Simulation summary

formula  symmetry  method  remark  result
BaLaGaTiO6  P2_1/m  r2SCAN  -  unit cell volume 245.2 Å³; number of formula units Z 2; volume per atom 12.26 Å³
InGa6AlN8  P-42m  MACE-MPA-0+D3(BJ) (machine-learned potential)  -  cell volume V (16 atoms) 188.0 Å³
Ti5W3C4  R3m  PBEsol  -  cell volume V (hexagonal axes) 452.4 Å³; number of atoms in the cell 36
Mg4GaPb  P4/mmm  LDA  -  unit cell volume (6 atoms) 140.7 Å³; volume per atom 23.46 Å³
Li2Ti3O7  P2_1/m  r2SCAN  -  volume of the unit cell 260.9 Å³; number of atoms in the cell 24; volume per atom 10.87 Å³
Cs5GdO4  P2_1  r2SCAN  -  cell volume (Z = 2) 573.2 Å³; volume per atom 28.66 Å³
monoclinic KO3Cl  -  r2SCAN  -  volume of the conventional unit cell 168.7 Å³; number of formula units Z 2
InGe3  I4/mmm  r2SCAN-L  -  unit-cell volume 170.4 Å³; number of atoms in the cell 8; volume per atom 21.30 Å³
Cs3Re2OCl10  I4/mmm  r2SCAN+rVV10  -  volume of the unit cell (32 atoms) 942.4 Å³
ZrRu6Si6  P6/mmm  BLYP  -  unit cell volume (Z = 1) 200.1 Å³
ScInY2N4  C2/m  r2SCAN  -  volume of the conventional unit cell 213.1 Å³; number of atoms in the cell 16; volume per atom 13.32 Å³
LaCuAg3Si2  Pm  PET-OMAD-S (machine-learned potential)  -  conventional cell volume (7 atoms) 123.1 Å³
Ba2NiZn  R3m  HSE06  -  unit cell volume (hexagonal axes) 437.0 Å³; number of formula units Z 3; volume per atom 36.41 Å³
Zn4SSe2Te  P-4m2  MACE-MPA-0+D3(BJ) (machine-learned potential)  -  unit cell volume 186.0 Å³; number of formula units Z 1
WFe4  Fmmm  EAM (force field)  -  unit-cell volume 248.3 Å³; number of atoms in the cell 20
SnGe4Si  Imm2  rMS-RPBEl  -  cell volume 296.0 Å³; number of atoms in the cell 12
CdI2-type HfS2  -  PBE+D3(BJ)  -  unit cell volume (Z = 1) 64.53 Å³; volume per atom 21.51 Å³
Ba4Ni  Fdd2  r2SCAN  -  volume of the unit cell 2095 Å³; number of formula units Z 8
KSrGeO3F  P-6m2  LAK  -  unit cell volume 135.3 Å³; number of atoms in the cell 7
V2Fe3Pt3  C222  PBEsol  doubtful  unit cell volume 207.6 Å³; number of atoms in the cell 16
Li2AgPbCl6  C2/c  r2SCAN+rVV10  -  volume of the unit cell 921.2 Å³; number of formula units Z 4
Au2CuBi  P4/mmm  r2SCAN  -  cell volume V (4 atoms) 76.90 Å³; volume per atom 19.23 Å³
2H-AlP  -  MACE-MPA-0 (machine-learned potential)  -  unit-cell volume 83.18 Å³; number of atoms in the cell 4; volume per atom 20.79 Å³
Na2SnSeS2  Cc  r2SCAN  -  unit cell volume (Z = 4) 622.6 Å³
LiScSb  P4/nmm  r2SCAN  -  volume of the conventional unit cell (Z = 2) 125.8 Å³
P8SeS3  Cm  rVV10  -  conventional cell volume 509.6 Å³; number of atoms in the cell 24
TaGe  Pnma  r2SCAN  -  cell volume V 132.5 Å³; number of formula units Z 4
LaThO2N  P3m1  r2SCAN  -  cell volume V (Z = 1) 81.25 Å³
PtNiGe2  P2_1/m  SevenNet-0 (machine-learned potential)  -  volume of the unit cell 121.4 Å³; number of atoms in the cell 8
Nb4Ir3Pt  P2/m  r2SCAN  -  unit cell volume 127.4 Å³; number of atoms in the cell 8; volume per atom 15.92 Å³
CsLiSn2  Fd-3m  r2SCAN+rVV10  -  cell volume V 2378 Å³; number of formula units Z 16; volume per atom 37.15 Å³
LiSrAuGe  P3m1  PBE  -  unit cell volume 97.36 Å³; number of atoms in the cell 4